First-principles data

Compound; Space group; Functional; Result
monoclinic Y4Fe6NiSi9; C2; r2SCAN meta-GGA; "volume of the unit cell 614.0 Å³; number of formula units Z 2; volume per atom 15.35 Å³"
Pb4Bi2Se7; R-3m; r2SCAN meta-GGA; "conventional cell volume (hexagonal axes) 1161 Å³; number of formula units Z 3"
orthorhombic CaRuO3 (calcium ruthenium trioxide); Pnma; r2SCAN meta-GGA; volume of the conventional unit cell (20 atoms) 226.6 Å³
orthorhombic Sr2Au3Ga; Pmm2; DFT (PBEsol); conventional cell volume (Z = 1) 146.4 Å³
rhombohedral SrMo2O5; R-3m; r2SCAN meta-GGA; cell volume V (hexagonal axes, Z = 24) 2298 Å³
hexagonal ScCdGe; P6_3mc; DFT (PBE); "cell volume V 121.1 Å³; number of atoms in the cell 6; volume per atom 20.18 Å³"
monoclinic CaIn2S3O; Cm; r2SCAN meta-GGA; "conventional cell volume 297.1 Å³; number of atoms in the cell 14"
tetragonal Sm2Ti2O5S2; I4/mmm; r2SCAN meta-GGA; "cell volume (22 atoms) 337.3 Å³; volume per atom 15.33 Å³"
monoclinic Ca2(CN2)F2; P2_1/m; HSE06 hybrid DFT; unit cell volume (14 atoms) 201.6 Å³
monoclinic Cu2Ge4Sb5As; Cm; SevenNet-0 (machine-learned potential); "volume of the unit cell 663.1 Å³; number of formula units Z 2"
monoclinic InPaO4; C2/c; r2SCAN meta-GGA; "conventional cell volume 303.8 Å³; number of atoms in the cell 24"
orthorhombic BeAl2VO6; P2_12_12_1; r2SCAN+U; "cell volume 346.0 Å³; number of atoms in the cell 40"
rhombohedral Al7N3Sb4; R3; PET-OMat-S (machine-learned potential); "cell volume (hexagonal axes) 800.1 Å³; number of atoms in the cell 42"
tetragonal Zr3Ga2; P4/mbm; PET-OMat-S (machine-learned potential); "conventional cell volume 201.0 Å³; number of formula units Z 2"
cubic CrReO4; P-43m; DFT (PBEsol); "cell volume V 80.57 Å³; number of atoms in the cell 6"
rhombohedral LiNO3 (lithium nitrate); R-3c; r2SCAN meta-GGA; "unit cell volume (hexagonal axes) 283.2 Å³; number of atoms in the cell 30"